1. Hf2GeSiO8 (I-4, tetragonal): HSE06@PBE calculated band gap Eg 6.37 eV